| Formula | Space group | System | Functional | Remark | Result |
|---|---|---|---|---|---|
| MgTiF6 | R-3, no. 148 | electrons | r2SCAN with spin–orbit coupling | The electrons are so heavy that they may hop rather than move in bands, which the calculation assumes | maximum power factor divided by relaxation time at 300 K 7.6 ×10¹⁰ W/(m K² s); maximum power factor divided by relaxation time at 600 K 5.3 ×10¹⁰ W/(m K² s); maximum power factor divided by relaxation time at 900 K 3.9 ×10¹⁰ W/(m K² s) |
| MgGa2SnO6 | R3, no. 146 | holes | HSE06 with spin–orbit coupling | - | maximum power factor divided by relaxation time at 300 K 23 ×10¹⁰ W/(m K² s); maximum power factor divided by relaxation time at 600 K 40 ×10¹⁰ W/(m K² s); maximum power factor divided by relaxation time at 900 K 44 ×10¹⁰ W/(m K² s) |
| smithsonite (ZnCO3) | - | electrons | r2SCAN with spin–orbit coupling | - | maximum power factor divided by relaxation time at 300 K 7.2 ×10¹⁰ W/(m K² s); maximum power factor divided by relaxation time at 600 K 19 ×10¹⁰ W/(m K² s); maximum power factor divided by relaxation time at 900 K 35 ×10¹⁰ W/(m K² s) |
| Mg2SnSiAs4 | I-4 | holes | r2SCAN with spin–orbit coupling | - | maximum S²σ/τ at 300 K for abs(S) ≥ 100 μV/K 12 ×10¹⁰ W/(m K² s) |
| Zn3O(SO4)2 | P21/m, no. 11 | electrons | HSE06 with spin–orbit coupling | - | maximum power factor divided by relaxation time at 300 K 2.8 ×10¹⁰ W/(m K² s); maximum power factor divided by relaxation time at 600 K 7.8 ×10¹⁰ W/(m K² s); maximum power factor divided by relaxation time at 900 K 14 ×10¹⁰ W/(m K² s) |
| Li2O2 | C2/m, no. 12 | electrons | HSE06 with spin–orbit coupling | - | maximum power factor divided by relaxation time at 300 K 10 ×10¹⁰ W/(m K² s); maximum power factor divided by relaxation time at 600 K 26 ×10¹⁰ W/(m K² s); maximum power factor divided by relaxation time at 900 K 44 ×10¹⁰ W/(m K² s) |
| In2Te2Se | I41md | holes | r2SCAN with spin–orbit coupling | - | maximum power factor divided by relaxation time at 300 K 13 ×10¹⁰ W/(m K² s); maximum power factor divided by relaxation time at 600 K 35 ×10¹⁰ W/(m K² s); maximum power factor divided by relaxation time at 900 K 51 ×10¹⁰ W/(m K² s) |
| Ag2HgSnS4 | I-42m, no. 121 | holes | r2SCAN with spin–orbit coupling | The undoped crystal's own electrons and holes change the coefficient by 10 μV/K or more up to 10¹⁹ per cm³ at 600 K and up to 10²⁰ at 900 K, and the second set's often at heavier doping and lower temperature too. Those values, of which some even have their sign reversed, hang on the gap, and on giving electrons and holes the same relaxation time. r2SCAN usually makes a gap too narrow. HSE06 gives these bands a gap of 0.96 eV | maximum S²σ/τ at 300 K for abs(S) ≥ 100 μV/K 12 ×10¹⁰ W/(m K² s) |
| Sc(IO3)3 | R-3 | electrons | r2SCAN with spin–orbit coupling | - | maximum power factor divided by relaxation time at 300 K 15 ×10¹⁰ W/(m K² s); maximum power factor divided by relaxation time at 600 K 15 ×10¹⁰ W/(m K² s); maximum power factor divided by relaxation time at 900 K 15 ×10¹⁰ W/(m K² s) |
| RbSr2Nb3O10 | P4/mmm | holes | HSE06 with spin–orbit coupling | - | maximum power factor divided by relaxation time at 300 K 25 ×10¹⁰ W/(m K² s); maximum power factor divided by relaxation time at 600 K 41 ×10¹⁰ W/(m K² s); maximum power factor divided by relaxation time at 900 K 51 ×10¹⁰ W/(m K² s) |
| CdS | R3m, no. 160 | holes | HSE06 with spin–orbit coupling | - | maximum power factor divided by relaxation time at 300 K 11 ×10¹⁰ W/(m K² s); maximum power factor divided by relaxation time at 600 K 30 ×10¹⁰ W/(m K² s); maximum power factor divided by relaxation time at 900 K 51 ×10¹⁰ W/(m K² s) |
| c-Na3SbS4 | - | electrons | HSE06 with spin–orbit coupling | - | maximum power factor divided by relaxation time at 300 K 7.5 ×10¹⁰ W/(m K² s); maximum power factor divided by relaxation time at 600 K 16 ×10¹⁰ W/(m K² s); maximum power factor divided by relaxation time at 900 K 21 ×10¹⁰ W/(m K² s) |